{"compound": "MnTiO(PO4)", "space_group": "C2/c", "method": "r2SCAN+U", "ΔHf [eV per atom]": -2.7}
{"compound": "GaPtRhBa2", "space_group": "P4/nmm, #129", "method": "DFT (r2SCAN)", "bulk modulus K [GPa]": 41}